DFT results

CaZn3O4 [Cm], Zn vacancy defect, on the 2a site, fractional coordinates 0.24, 0, 0.89; r2SCAN with HSE06 band edges (remark: further charges may be stable); triple donor level (3+/2+) above Ev 0.26 eV; triple donor level (3+/2+) below Ec 2.77 eV; transition level (2+/0) above Ev 0.75 eV; transition level (2+/0) below Ec 2.27 eV; double acceptor level (-/2-) above Ev 1.67 eV; double acceptor level (-/2-) below Ec 1.36 eV
alpha-Al2O3 [R-3c], Cl-F pair (Cl_O–F_O); HSE (remark: a lower state of Cl_O–F_O(+3) may be missing); triple donor level (3+/2+) above Ev 0.43 eV; triple donor level (3+/2+) below Ec 7.68 eV
Ti2Ir2BiAs [Pm], Se substitutional on As, on the 1b lattice site at 0.62, 0.5, 0.39; HSE (remark: further charges may be stable); donor level (+/0) above Ev 1.15 eV; donor level (+/0) below Ec 0.10 eV
Ba2ScO3F [I4mm], F-on-O antisite, on the 2a site, fractional coordinates 0, 0, 0.48; HSE; transition level (+/-) above Ev 4.59 eV; transition level (+/-) below Ec 0.44 eV
Zn2TaN3 [Cmc21], interstitial Ta; HSE (remark: further charges may be stable); transition level (4+/3+) above Ev 1.48 eV; transition level (4+/3+) below Ec 2.02 eV; triple donor level (3+/2+) above Ev 2.46 eV; triple donor level (3+/2+) below Ec 1.04 eV
beta-SrCN2, Cu interstitial; r2SCAN with HSE06 band edges (remark: further charges may be stable); double donor level (2+/+) above Ev 0.04 eV; double donor level (2+/+) below Ec 4.34 eV; transition level (+/-) above Ev 3.40 eV; transition level (+/-) below Ec 0.98 eV
ordered PbZr0.5Ti0.5O3 [R3m], Tl substitutional on Pb, on the 3a site, fractional coordinates 0, 0, 0; r2SCAN with HSE06 band edges; transition level (+/-) above Ev 0.90 eV; transition level (+/-) below Ec 2.98 eV
BaGa2Se4 [Cccm], interstitial Se; HSE; transition level (2+/0) above Ev 0.86 eV; transition level (2+/0) below Ec 1.95 eV; acceptor level (0/-) above Ev 2.66 eV; acceptor level (0/-) below Ec 0.15 eV
Lu2ZrO5 [Cmcm], Hf on Lu's site; r2SCAN with HSE06 band edges; donor level (+/0) above Ev 5.10 eV; donor level (+/0) below Ec 0.70 eV
MgGeN2 [I-42d], N-on-Ge antisite; HSE; donor level (+/0) above Ev 2.36 eV; donor level (+/0) below Ec 1.60 eV; acceptor level (0/-) above Ev 3.04 eV; acceptor level (0/-) below Ec 0.92 eV
zinc-blende Si0.5Ge0.5 [F-43m], vacancy-F pair (Vac_Si–F_i), alloy with ordered site occupancy; HSE (remark: v_Si–F_i(+1) can rearrange into a lower defect; v_Si–F_i(0) can rearrange into a lower defect); donor level (+/0) above Ev 0.31 eV; donor level (+/0) below Ec 0.78 eV
ThOSe [P4/nmm], Y on Th's site; r2SCAN with HSE06 band edges; acceptor level (0/-) above Ev 0.01 eV; acceptor level (0/-) below Ec 1.60 eV
anatase (TiO2), W interstitial; HSE; triple donor level (3+/2+) above Ev 3.28 eV; triple donor level (3+/2+) below Ec 0.39 eV
Cu6NbVTe8 [P-42m], F substitutional on Te, Wyck. 4n, x/a = 0.25, y/b = 0.25, z/c = 0.37; HSE; acceptor level (0/-) above Ev 0.57 eV; acceptor level (0/-) below Ec 0.78 eV
SrMgSi [Pnma], interstitial Si; r2SCAN with HSE06 band edges (remark: further charges may be stable); transition level (2+/0) above Ev 0.10 eV; transition level (2+/0) below Ec 0.25 eV
a-O60Sn20Zn20, holes trapped by the film itself, site-to-site average; HSE (remark: this method failed its lab check; a learned potential made the glass); double donor level (2+/+) above Ev 1.11 eV; double donor level (2+/+) below Ec 1.39 eV; donor level (+/0) above Ev 0.72 eV; donor level (+/0) below Ec 1.78 eV; transition level (2+/0) above Ev 0.92 eV; transition level (2+/0) below Ec 1.59 eV
MgO [Fm-3m], vacancy of O next to a vacancy of O; PBE0; transition level (4+/3+) above Ev 2.04 eV; triple donor level (3+/2+) above Ev 2.71 eV; double donor level (2+/+) above Ev 3.48 eV; donor level (+/0) above Ev 4.41 eV
SbO(AsO4) [P212121], Sb-on-As antisite; DD-RSH-CAM; donor level (+/0) above Ev 2.44 eV; donor level (+/0) below Ec 3.86 eV
Sr2InNbO6 [P21/c], F substitutional on O, site multiplicity 4, Wyckoff letter e, coordinates 0.26 0.73 0.46; HSE (remark: further charges may be stable); donor level (+/0) above Ev 4.45 eV; donor level (+/0) below Ec 0.83 eV
AgAlGe2O6 [C2/c], Ge vacancy defect; r2SCAN with HSE06 band edges (remark: further charges may be stable); donor level (+/0) above Ev 0.18 eV; donor level (+/0) below Ec 3.06 eV; transition level (0/2-) above Ev 1.03 eV; transition level (0/2-) below Ec 2.21 eV; triple acceptor level (2-/3-) above Ev 2.21 eV; triple acceptor level (2-/3-) below Ec 1.03 eV
cubic Y2O3, Ge-Ge pair (Ge_Y–Ge_Y); HSE; transition level (2+/0) above Ev 3.32 eV; transition level (2+/0) below Ec 2.34 eV; transition level (0/2-) above Ev 4.12 eV; transition level (0/2-) below Ec 1.54 eV
ScI3 [R-3], I vacancy defect; DD-RSH-CAM; donor level (+/0) above Ev 3.08 eV; donor level (+/0) below Ec 0.89 eV; acceptor level (0/-) above Ev 3.27 eV; acceptor level (0/-) below Ec 0.71 eV
CdMoTeO6 [P-421m], Cd on Te's site; HSE; double donor level (2+/+) above Ev 0.49 eV; double donor level (2+/+) below Ec 3.83 eV; donor level (+/0) above Ev 1.61 eV; donor level (+/0) below Ec 2.71 eV; transition level (0/2-) above Ev 1.83 eV; transition level (0/2-) below Ec 2.49 eV
zinc-blende GaAs [F-43m], Cu on Ga's site next to interstitial H; r²SCAN; acceptor level (0/-) above Ev 0.12 eV
6H-ZnS, interstitial Zn; r2SCAN with HSE06 band edges (remark: further charges may be stable); double donor level (2+/+) above Ev 2.27 eV; double donor level (2+/+) below Ec 1.12 eV; donor level (+/0) above Ev 2.39 eV; donor level (+/0) below Ec 1.00 eV
HfMo2O8 [P-31c], interstitial Mo; r2SCAN+rVV10 with HSE06 band edges; triple donor level (3+/2+) above Ev 3.76 eV; triple donor level (3+/2+) below Ec 0.90 eV
post-perovskite MgGeO3 [Cmcm], O vacancy, site 8f at 0 0.37 0.56; DD-RSH-CAM (remark: further charges may be stable); transition level (2+/0) above Ev 4.24 eV; transition level (2+/0) below Ec 2.00 eV; transition level (0/2-) above Ev 5.48 eV; transition level (0/2-) below Ec 0.76 eV
antiperovskite Na3OCl, O-on-Cl antisite; r2SCAN with HSE06 band edges; acceptor level (0/-) above Ev 1.40 eV; acceptor level (0/-) below Ec 2.18 eV
Ag2W2O7 [P-1], interstitial O; r2SCAN with HSE06 band edges; acceptor level (0/-) above Ev 1.26 eV; acceptor level (0/-) below Ec 1.60 eV; double acceptor level (-/2-) above Ev 1.81 eV; double acceptor level (-/2-) below Ec 1.05 eV
Na4CdU3N8 [R-3m], Li substitutional on Cd; r2SCAN with HSE06 band edges; acceptor level (0/-) above Ev 0.04 eV; acceptor level (0/-) below Ec 2.23 eV
CaCuAs [P63/mmc], interstitial Cu; r2SCAN with HSE06 band edges; transition level (+/-) above Ev 0.14 eV; transition level (+/-) below Ec 0.38 eV
Ba6Te3SeS2 [C2/m], F substitutional on Se; DD-RSH-CAM; donor level (+/0) above Ev 2.84 eV; donor level (+/0) below Ec 0.04 eV